DFT results

Nb$_{7}$Ta$_{2}$Ti$_{3}$ in Immm was studied in DFT (r2SCAN), where its E_above_hull equals 43 meV per atom, its E$_{coh}$ equals 6.21 eV per atom, its DOS(E$_{F}$) equals 1.47 per eV per atom, its unenhanced Sommerfeld coefficient γ equals 41.6 mJ/(mol K²), its mass per unit volume equals 9.00 g/cm³ and its heat of formation with spin-orbit effects included equals 0.038 eV per atom.

Within DFT (r2SCAN), Li2AgZnF8 in Cmmm is found to have an E_above_hull of 28 meV per atom, an E$_{coh}$ of 3.31 eV per atom, a DOS(E$_{F}$) of 0.28 per eV per atom, an unenhanced Sommerfeld coefficient γ of 7.9 mJ/(mol K²) and a mass per unit volume of 4.21 g/cm³.

Within DFT (r2SCAN), MoSnCa$_{2}$O$_{6}$ in P2$_{1}$/c is found to have a 50 K vibrational entropy of 8 J/(mol K), a 100 K vibrational entropy of 41 J/(mol K), a 200 K vibrational entropy of 124 J/(mol K), a 298 K vibrational entropy of 195 J/(mol K), a 600 K vibrational entropy of 348 J/(mol K) and a 1000 K vibrational entropy of 470 J/(mol K).

AgPd$_{2}$Zr in P4/mmm was studied in PBEsol+DMFT, where its Sommerfeld coefficient γ equals 3.272 mJ/(mol K²).

Within DFT (r2SCAN), AuBa$_{4}$Si$_{22}$ in Ama2 is found to have an E_above_hull of 40 meV per atom, an E$_{coh}$ of 4.44 eV per atom, a DOS(E$_{F}$) of 0.47 per eV per atom, an unenhanced Sommerfeld coefficient γ of 29.7 mJ/(mol K²), a mass per unit volume of 4.03 g/cm³ and a heat of formation with spin-orbit effects included of -0.212 eV per atom.

Within DFT (r2SCAN), Pd$_{3}$Sr$_{2}$As$_{3}$ in Immm is found to have an E_above_hull of 0.0 meV per atom, an E$_{coh}$ of 4.01 eV per atom, a DOS(E$_{F}$) of 0.30 per eV per atom, an unenhanced Sommerfeld coefficient γ of 5.68 mJ/(mol K²) and a mass per unit volume of 7.06 g/cm³.

Within DFT (r2SCAN), Zn$_{4}$ZrLa in P6/mmm is found to have an E_above_hull of 6 meV per atom, an E$_{coh}$ of 2.97 eV per atom, a DOS(E$_{F}$) of 0.57 per eV per atom, an unenhanced Sommerfeld coefficient γ of 7.98 mJ/(mol K²) and a mass per unit volume of 6.75 g/cm³.

Within DFT (r2SCAN), ZrAu3 in Pmmn is found to have an isochoric heat capacity C$_{V}$ at T = 50 K of 52.4 J/(mol K), an isochoric heat capacity C$_{V}$ at T = 100 K of 82.0 J/(mol K), an isochoric heat capacity C$_{V}$ at T = 200 K of 94.8 J/(mol K), an isochoric heat capacity C$_{V}$ at T = 298 K of 97.2 J/(mol K), an isochoric heat capacity C$_{V}$ at T = 600 K of 99.2 J/(mol K) and an isochoric heat capacity C$_{V}$ at T = 1000 K of 99.6 J/(mol K).